tetragonal Al₂SnTe (space group I-42d) by HSE06 → unit cell volume 483.8 Å³, number of atoms in the cell 16, volume per atom 30.24 Å³
orthorhombic ScNiSn (space group Pnma) by r2SCAN → volume of the unit cell 215.9 Å³, number of atoms in the cell 12
hexagonal BaPtSn (space group P-6m2) by PET-MAD-S 1.6 (machine-learned potential) → conventional cell volume (3 atoms) 90.61 Å³
Pb3Mg2Se2Te3 (space group Imm2) by r2SCAN → volume of the conventional unit cell 590.4 Å³, number of formula units Z 2
hexagonal Hf₄AuSnN₂ (space group P-6m2) by PBEsol → volume of the conventional unit cell 127.2 Å³, number of atoms in the cell 8
rhombohedral Sc₂TeS (space group R3m) by r2SCAN → unit cell volume (hexagonal axes) 253.4 Å³, number of formula units Z 3
cubic K₂NaCrCl₆ (space group Fm-3m) by r2SCAN+U+rVV10 → cell volume V 991.2 Å³, number of formula units Z 4
tetragonal Mg₂AgAlTe₄ (space group I-42m) by r2SCAN → volume of the conventional unit cell (Z = 2) 515.2 Å³
orthorhombic Ta₂Rh₅Ge (space group Pbam) by r2SCAN → unit cell volume 233.9 Å³, number of atoms in the cell 16
rhombohedral ScGaBiAlO₆ (space group R3) by SevenNet-l3i5 (machine-learned potential) → cell volume V (hexagonal axes) 335.5 Å³, number of formula units Z 3, volume per atom 11.18 Å³
rhombohedral IrTe₆Br₃ (space group R-3c) by LDA → cell volume (hexagonal axes, Z = 6) 1755 Å³
monoclinic TaV₂Rh₃Ni₆ (space group C2/m) by MACE-MPA-0 (machine-learned potential) → conventional cell volume 304.0 Å³, number of formula units Z 2, volume per atom 12.67 Å³
tetragonal MgAg₂SnSe₄ (space group I-42m) by rMS-RPBEl → unit-cell volume 449.3 Å³, number of formula units Z 2, volume per atom 28.08 Å³
Ir4Pt4CuNi5 (space group P-1) by PBEsol → unit cell volume 181.5 Å³, number of atoms in the cell 14
rhombohedral Y₄S (space group R-3m) by MACE-MPA-0 (machine-learned potential) → unit-cell volume (hexagonal axes, Z = 3) 434.0 Å³
trigonal La₃Mg₂Ag₄As₆ (space group P31m) by r2SCAN → unit cell volume 355.1 Å³, number of formula units Z 1